When a two-dimensional crystal of MoSSe [P6_3mc] (1 layer) is calculated with PBE+D3(BJ), the directional harmonic mean hole mass ⟨1/mh*⟩⁻¹ is 0.676 m_0.
When CuAu-ordered Ga0.5Al0.5As [P-4m2] is calculated with AM05, the directional harmonic mean hole mass ⟨1/mh*⟩⁻¹ is 0.159 m_0.
When Li2TaNbO6 [R3] (-3% uniaxial strain along [0001], other dimensions held) is calculated with GLLB-SC (remark: doubtful), the directional harmonic mean hole mass ⟨1/mh*⟩⁻¹ is 3.053 m_0.
When cadmium germanium nitride (CdGeN2) [R-3m] is calculated with DFT-LDA, the directional harmonic mean hole mass ⟨1/mh*⟩⁻¹ is 0.586 m_0, the G_VRH is 89.24 GPa, the Hill Young's modulus EH is 233.7 GPa, the elastic stiffness c11 is 378.4 GPa and the elastic stiffness c12 is 127.8 GPa.